Simulation summary

Formula	Symmetry	System	Functional	Result
ZnBeO2	I-42d	Au(i) defect	the study of a defect (r2SCAN, against HSE06's band edges)	defect formation energy for a midgap Fermi level, minimized over the allowed atomic chemical potentials 6.22 eV; formation energy of interstitial Au at mid-gap, referenced to elemental Au 6.22 eV
Sn(SCN)F	Pnma	Zn(i) defect	the study of a defect (r2SCAN+rVV10, against HSE06's band edges)	defect formation energy for a midgap Fermi level, minimized over the allowed atomic chemical potentials 3.18 eV; formation energy of the interstitial with the Fermi level at midgap, referenced to the pure element 1.75 eV